First-principles data

| Compound | Space group | System | Functional | Remark | Result |
|---|---|---|---|---|---|
| Ba2MnO6Te | No. 225 | - | r2SCAN+U | - | heat of formation -2.41 eV atom⁻¹ |
| cubic TiPtSn(100)/tetragonal CdSiAs2(101) heterojunction | - | - | r2SCAN+rVV10 with HSE06 band edges | - | band offset VBM(TiPtSn) − VBM(CdSiAs2) 0.0444 eV; band offset CBM(TiPtSn) − CBM(CdSiAs2) -0.204 eV |
| Co5CuGa6 | No. 10 | - | r2SCAN | - | (ρλ)_max (worst transport axis) 31.3 ×10⁻¹⁶ Ω m² |
| Co2GeY5 | No. 140 | - | r2SCAN | - | Y 4d partial density of states at the Fermi level per eV per Y atom 0.60; Co 3d partial density of states at the Fermi level per eV per Co atom 0.37; Ge 4s partial density of states at the Fermi level per eV per Ge atom 0.008; Ge 4p partial density of states at the Fermi level per eV per Ge atom 0.21 |
| film of orthorhombic PtGe(011) on hexagonal BeO(10-10) | - | - | r2SCAN+rVV10 | - | minimum interfacial distance 2.03 Å; interfacial dipole shift 0.762 eV |
| Al2CaO6Si | No. 5 | - | r2SCAN | signs depend on the cell's orientation | ionic Pockels tensor component r22^ion 0.26 pm/V; ionic Pockels tensor component r43^ion -0.32 pm/V; ionic Pockels tensor component r32^ion -0.29 pm/V; ionic Pockels tensor component r63^ion -0.05 pm/V; ionic Pockels tensor component r12^ion -0.03 pm/V; ionic Pockels tensor component r41^ion -0.03 pm/V |
| Pt3Te2 | No. 155 | - | r2SCAN | - | ħω_p,a 3.8 eV; plasma frequency ω_p along c 3.8 eV |
| tavorite lithium iron hydroxyphosphate | - | 600 K | r2SCAN+U | - | intragrain lattice thermal conductivity along a for a grain size of 100 nm 2.6 W/mK; phonon thermal conductivity in the b direction inside one 100 nm grain 2.9 W/mK; lattice thermal conductivity along the c axis within a single 100 nm grain 2.5 W/mK |